Simulation summary

DFT (r2SCAN) run on octalithium silicate (Li8SiO6) [P63cm, No. 185] finished: specific heat capacity at constant volume cV (T = 298 K) = 1.40 J g⁻¹ K⁻¹